DFT results

CsTlTcCl6 in P-31c by r2SCAN+rVV10 => TCW -36 K
Co2PaUO8 in I-4m2 by r2SCAN+U => TCW -28 K